Simulation summary

Sc3Y2N5 in R-3m, No. 166 by DFT (PBEsol) => unit cell volume (hexagonal axes, Z = 3) 372.4 Å³, volume per atom 12.41 Å³
NiLaBaO4 in P4/mmm, No. 123 by DFT (r2SCAN) => volume of the conventional unit cell 196.3 Å³, number of atoms in the cell 14
Pd2TiTaSi4 in Pm, No. 6 by DFT (PBE) => unit cell volume (Z = 1) 122.7 Å³
Bi6La5Sr in C2/m, No. 12 by r²SCAN+rVV10 => volume of the conventional unit cell 882.0 Å³, number of formula units Z 2
FeCo2Sn3 in Cmmm by DFT (r2SCAN) => unit cell volume (Z = 2) 209.8 Å³
TiSiO4 (titanium orthosilicate) in Cmmm, No. 65 by PBEsol+U => unit cell volume (12 atoms) 110.7 Å³, volume per atom 9.227 Å³
HfZr2CN2 in I4/mmm, No. 139 by PET-OMat-S (machine-learned potential) => conventional cell volume 147.4 Å³, number of atoms in the cell 12, volume per atom 12.28 Å³
Ag2LaMg in Fm-3m, No. 225 by LAK => volume of the unit cell 406.4 Å³, number of formula units Z 4